crystal  space group  functional  result
Br2 Cl4 Rb2 Ti1  I4/mmm, #139  r²SCAN+rVV10  main component Vzz of the EFG tensor at Cl 7.28 ×10²¹ V/m²; Cl-site field-gradient asymmetry parameter 0.07; unsigned quadrupole coupling constant (QCC) of Cl 14.4 MHz; highest zero-field quadrupole resonance frequency of the Cl nuclei 7.20 MHz
CaSc2Zn9 intermetallic  R-3m, #166  r2SCAN  main component Vzz of the EFG tensor at Ca 0.76 ×10²¹ V/m²; Ca-site field-gradient asymmetry parameter 0.00; unsigned quadrupole coupling constant (QCC) of Ca 0.751 MHz; highest zero-field quadrupole resonance frequency of the Ca nuclei 0.161 MHz; main component Vzz of the EFG tensor at Sc 0.80 ×10²¹ V/m²; Sc-site field-gradient asymmetry parameter 0.00